Computed values

We ran r2SCAN+U on elpasolite VNaK2F6 (remark: the magnetic order is undecided) and found that its net moment per formula unit is 2.0 μB.
We ran r2SCAN+U on CuTlO [I41/acd, tetragonal] and found that its total spin moment is 0.00 μB per formula unit.
When huntite-type LaFe3B4O12 is calculated with HSE06, the total magnetic moment is 0.00 μB/formula unit.
When Ba3PbBr8 [I4/mmm] is calculated with r²SCAN, the total spin moment is 0.00 μB per formula unit.
When CrY [Pm-3m, cubic] is calculated with r²SCAN, the magnetic moment per formula unit is 0.00 μB.
When TcTlKF6 [P-31c, trigonal] is calculated with r²SCAN, the net moment is 0.00 μB/formula unit.
We ran r²SCAN on GaFe4GeTe3 [P-3m1, trigonal] (remark: the magnetic order is undecided) and found that its M_tot is 0.00 μB per formula unit.
When VNb3O8 [Immm, orthorhombic] is calculated with r²SCAN (remark: another spin order may be lower), the magnetic moment per formula unit is 3.99 μB.
When Fe2BiLaO6 [R3, rhombohedral] is calculated with LDA, the total spin moment is 0.00 μB per formula unit.
When Fe2PdTe4 [C2/m, monoclinic] is calculated with rMS-RPBEl (remark: another spin order may be lower), the magnetic moment per formula unit is 2.62 μB.
We ran r²SCAN on Rh2P [Fm-3m, cubic] and found that its magnetic moment per formula unit is 0.00 μB.
When BaAs2P [C2/m] is calculated with r²SCAN, the magnetic moment is 0.00 μB per formula unit.
When Sn2Nb3Ta3 [Pmm2, orthorhombic] is calculated with r²SCAN, the net magnetic moment is 0.00 μB per formula unit.
When Li2MgGeSe4 [I-4] is calculated with r²SCAN, the total spin moment per formula unit is 0.00 μB.
We ran PBE on CuCo2Ge2 [Pmma] and found that its net moment is 0.64 μB/formula unit.
When Ru2Mg2Ca3Si2 [I4/mmm, tetragonal] is calculated with r2SCAN+rVV10, the magnetic moment is 0.00 μB/formula unit.
We ran WC on Al2V [I4/mmm, tetragonal] (remark: not the ground state) and found that its net magnetic moment is 0.64 μB per formula unit.
When Pt2MgSi2 [C2/m, monoclinic] is calculated with r²SCAN, the magnetic moment is 0.00 μB/formula unit.
When PdCoFe2 [P4/mmm, tetragonal] is calculated with PBEsol (remark: another spin order may be lower), the net magnetic moment is 7.62 μB/formula unit.
We ran PBE on orthorhombic Co2Si and found that its net magnetic moment is 0.60 μB/formula unit.
When Cd2HgMgS4 [I-42m, tetragonal] is calculated with r²SCAN, the magnetic moment is 0.00 μB per formula unit.
When V5Si3 [I4/mcm] is calculated with HSE06, the total magnetic moment per formula unit is 0.00 μB.
We ran r2SCAN+rVV10 on MnNiS2 [P3m1, trigonal] and found that its total spin moment is 0.00 μB/formula unit.
When Sn5In2Ru8Ta3BaCs [Pmm2, orthorhombic] is calculated with r²SCAN (remark: the magnetic order is undecided), the magnetic moment is 0.86 μB per formula unit.
When Cr2Cu2Ca2TeS5 [Pm, monoclinic] is calculated with HSEsol (remark: another spin order may be lower), the magnetic moment is 6.0 μB/formula unit.
When Ga3ZnLiAs4 [P-43m, cubic] is calculated with r2SCAN+rVV10, the total magnetic moment per formula unit is 0.00 μB.
When FeNi2 [P-3m1] is calculated with AM05, the total magnetic moment is 3.78 μB/formula unit.
When In3AsP2 [Cc, monoclinic] is calculated with r2SCAN+rVV10, the total magnetic moment is 0.00 μB/formula unit.
We ran r²SCAN on NiRb2Se3 [I4/mmm, tetragonal] and found that its magnetic moment is 0.00 μB per formula unit.
When Ho3PON4 [I4/mcm, tetragonal] is calculated with r²SCAN (remark: 4f moments left out), the net moment is 0.00 μB/formula unit.
We ran r2SCAN+rVV10 on FeMn2Cl7 [P1, triclinic] and found that its magnetic moment is 5.0 μB/formula unit.
We ran r2SCAN+U on SrFeS2O8 [P-1, triclinic] (remark: the magnetic order is undecided) and found that its magnetic moment is 0.00 μB/formula unit.